DFT results

r2SCAN+rVV10 run on WSe₂(0001) (P6₃/mmc)/InAs(110) (F4̄3m), coincidence cell 2 finished: interfacial work of separation = 0.243 J/m2, shortest distance across the interface = 3.32 Å, interfacial dipole energy = -0.0462 eV
r2SCAN meta-GGA run on Rh₇Sb (space group Fm3̄m) finished: N_4d(E_F) of Rh in states/(eV·Rh atom) = 1.08, N_5s(E_F) of Sb in states/(eV·Sb atom) = 0.14, N_5p(E_F) of Sb in states/(eV·Sb atom) = 0.069
r2SCAN with HSE06 band edges run on SiGe(001) covered by Ti₂Ga₃ (remark: this method failed its lab check) finished: n-SBH = 0.46 eV, p-SBH = 0.58 eV
GGA-PBEsol run on ordered Ba₀.₅Sr₀.₅SeO₄ (space group P3̄m1) finished: atomic volume = 18.4 Å³ per atom